First-principles data

Ga$_{2}$Al$_{2}$PAs$_{3}$ in Amm2, orthorhombic / DFT-PBEsol / unit cell volume 353.8 Å³ / number of atoms in the cell 16
lithium aluminum oxide (LiAlO$_{2}$) in P4$_{1}$2$_{1}$2, tetragonal / rigid-ion Morse (force field) / unit-cell volume 160.3 Å³ / number of formula units Z 4
Zr$_{7}$O$_{11}$N$_{2}$ in P1, triclinic / r²SCAN+rVV10 / cell volume 466.4 Å³ / number of atoms in the cell 40
BiSbSSe2 in C2/m / SevenNet-0+D3(BJ) (machine-learned potential) / unit cell volume 526.5 Å³ / number of atoms in the cell 20
Si$_{4}$AsN$_{3}$O$_{2}$ in P1, triclinic / DFT-PBEsol / cell volume V (Z = 1) 134.9 Å³ / volume per atom 13.49 Å³
Ti$_{8}$LiPdZn$_{2}$ intermetallic in I4/mmm, tetragonal / DFT (r2SCAN) / volume of the unit cell (24 atoms) 386.3 Å³
MgZnO2 in Pmc21 / DFT-PBE / cell volume 98.01 Å³ / number of atoms in the cell 8
lithium iron niobium oxide (LiFe$_{2}$NbO$_{6}$) in Fdd2, orthorhombic / r²SCAN+U / volume of the conventional unit cell 868.8 Å³ / number of atoms in the cell 80 / volume per atom 10.86 Å³
LuScIn intermetallic in P4/nmm, tetragonal / PET-OMAD-S (machine-learned potential) / unit cell volume 151.5 Å³ / number of formula units Z 2
BaFe2AsN2 in P21/m / DFT (r2SCAN) / cell volume V (Z = 2) 217.8 Å³
GaAl$_{5}$As$_{3}$P$_{3}$ in Pmm2, orthorhombic / GFN1-xTB (tight binding) / unit cell volume (12 atoms) 259.9 Å³
C$_{4}$H$_{5}$O$_{3}$F$_{3}$ in C2, monoclinic / r²SCAN+rVV10 / conventional cell volume 568.8 Å³ / number of formula units Z 4